Hf2NS (P4/mmm) | DFT-PBE | unit-cell volume (Z = 1) 58.42 Å³ | volume per atom 14.61 Å³
Ti2WAl3 (#164) | PET-OMAD-S (machine-learned potential) | unit-cell volume (Z = 1) 92.59 Å³
Hf8Pd7BeSn8 (F-43m) | DFT (r2SCAN) | unit-cell volume 2002 Å³ | number of formula units Z 4 | volume per atom 20.85 Å³
InGaAl2N4 (#156) | DFT-PBE | unit-cell volume (8 atoms) 97.62 Å³
Li5VSi2O8 (#4) | r2SCAN+U | unit-cell volume (Z = 2) 328.3 Å³ | volume per atom 10.26 Å³
Sr8CuN4 (#166) | DFT-PBEsol | unit-cell volume (hexagonal axes, Z = 3) 1066 Å³
Zn6GaHfTiO4N5 (#9) | hybrid DFT (HSE06) | unit-cell volume (72 atoms) 891.4 Å³
As2O2Te (#139) | DFT-PBEsol | unit-cell volume 154.5 Å³ | number of atoms in the cell 10
CoRuAs2 (Pmn21) | DFT (r2SCAN) | unit-cell volume 115.0 Å³ | number of atoms in the cell 8 | volume per atom 14.37 Å³
columbite iridium oxide | DFT (r2SCAN) | unit-cell volume 126.0 Å³ | number of formula units Z 4
Mo2STe3 (#12) | r2SCAN+rVV10 | unit-cell volume (24 atoms) 575.0 Å³
Cr3N2 (#167) | DFT (r2SCAN) | unit-cell volume (hexagonal axes) 295.2 Å³ | number of formula units Z 6
Ga6AlN2As5 (#8) | hybrid DFT (HSE06) | unit-cell volume (Z = 2) 528.8 Å³ | volume per atom 18.89 Å³
TiTaSiGe (#8) | DFT-PBE | unit-cell volume (Z = 2) 128.5 Å³
tetragonal thallium monoselenide (#140) | BLYP | unit-cell volume 549.4 Å³ | number of formula units Z 8
Co2Ni3Ru3 (Immm) | hybrid DFT (HSE06) (remark: doubtful) | unit-cell volume 202.2 Å³ | number of formula units Z 2 | volume per atom 12.64 Å³